Calculations on Li3CuAl2O4F2 (P63/mmc) with r2SCAN yield a formation enthalpy of -2.82 eV atom⁻¹.